First-principles data

At the TM level, TiPb2O6 (P-31m) shows a unit-cell volume (9 atoms) of 112.7 Å³.

At the HSE06 level, GeO2 (Pa-3) shows a unit cell volume of 102.6 Å³, a number of formula units Z of 4 and a volume per atom of 8.550 Å³.

At the PET-MAD-S 1.6 (machine-learned potential) level, Hf2ZnGa (Fm-3m) shows a unit-cell volume (Z = 4) of 282.6 Å³.

According to PET-MAD-S 1.6 (machine-learned potential), BaAs₂ (P6/mmm) has a volume of the unit cell (Z = 1) of 85.89 Å³ and a volume per atom of 28.63 Å³.

At the vdW-DF-cx level, Pb₃WO₆ (R3) shows a cell volume V (hexagonal axes, 30 atoms) of 463.8 Å³.

At the r2SCAN level, YCu₄Al₂ (I4/mmm) shows a unit cell volume (14 atoms) of 206.1 Å³.

According to PET-MAD-S 1.6 (machine-learned potential), GeSiO₄ (Cc) has a volume of the conventional unit cell of 371.1 Å³ and a number of atoms in the cell of 24.

According to r2SCAN, orthorhombic ZnGeN2 (Pna21) has a unit-cell volume (16 atoms) of 181.6 Å³.

According to r2SCAN, TiW18O38 (P3) has a unit cell volume of 621.9 Å³, a number of atoms in the cell of 57 and a volume per atom of 10.91 Å³.

According to vdW-DF3-opt2, Ge₇C (Cm) has a volume of the conventional unit cell (16 atoms) of 321.3 Å³ and a volume per atom of 20.08 Å³.

According to r2SCAN, La₂BiO₅ (P2₁/c) has a unit-cell volume of 515.2 Å³ and a number of atoms in the cell of 32.

At the PBEsol level, Mg₇Zn (P6̄m2) shows a unit-cell volume of 168.7 Å³ and a number of formula units Z of 1.